Computed values

According to PET-OMat-S (machine-learned potential), β-bismuth tetratitanate (ε_biax = +1% in the (001) plane) has a lowest ω_opt(Γ) (< 0 if imaginary) of -31.49 1/cm.